DFT results

At the r2SCAN level, Li₃IrF₇ (Cm) shows an average Bader volume of Li of 3.2 Å³, an average Bader volume of Ir of 12.2 Å³ and an average Bader volume of F of 16.0 Å³. At the r2SCAN level, LiAs (P2₁/c) shows an average Bader volume of Li of 3.9 Å³ and an average Bader volume of As of 32.3 Å³. At the r2SCAN+rVV10 level, LiTl2PS4 (Fddd) shows an average Bader volume of Li of 3.4 Å³, an average Bader volume of Tl of 32.5 Å³, an average Bader volume of P of 9.8 Å³ and an average Bader volume of S of 30.3 Å³. At the r2SCAN+rVV10 level, C16H15NO2 (P1) shows an average Bader volume of C of 10.3 Å³, an average Bader volume of H of 6.3 Å³, an average Bader volume of O of 18.8 Å³ and an average Bader volume of N of 13.6 Å³. According to r2SCAN+rVV10, NaSr₂LaSe₄ (P2/m) has an average Bader volume of Na of 9.8 Å³, an average Bader volume of Sr of 19.4 Å³, an average Bader volume of La of 22.3 Å³ and an average Bader volume of Se of 40.6 Å³. At the r2SCAN level, TlZnGaO₄ (R3m) shows an average Bader volume of Tl of 15.1 Å³, an average Bader volume of Zn of 10.4 Å³, an average Bader volume of Ga of 8.2 Å³ and an average Bader volume of O of 13.0 Å³. According to r2SCAN+rVV10, C₉H₁₃NO₆S (P2₁) has an average Bader volume of C of 9.8 Å³, an average Bader volume of H of 4.4 Å³, an average Bader volume of O of 17.3 Å³, an average Bader volume of N of 11.7 Å³ and an average Bader volume of S of 5.1 Å³. At the r2SCAN level, MgAu₃ (I4/mmm) shows an average Bader volume of Mg of 5.6 Å³ and an average Bader volume of Au of 21.1 Å³. According to r2SCAN, Y2Ta2GeSi (P4mm) has an average Bader volume of Y of 17.3 Å³, an average Bader volume of Ta of 18.1 Å³, an average Bader volume of Ge of 27.5 Å³ and an average Bader volume of Si of 27.1 Å³. According to r2SCAN, Y₄Ge₂C (Cmce) has an average Bader volume of Y of 16.9 Å³, an average Bader volume of Ge of 40.9 Å³ and an average Bader volume of C of 18.0 Å³. According to r2SCAN, V4W5 (C2/m) has an average Bader volume of V of 10.5 Å³ and an average Bader volume of W of 18.0 Å³. According to r2SCAN+rVV10, Y₂AlSb (Amm2) has an average Bader volume of Y of 18.2 Å³, an average Bader volume of Al of 27.7 Å³ and an average Bader volume of Sb of 38.1 Å³.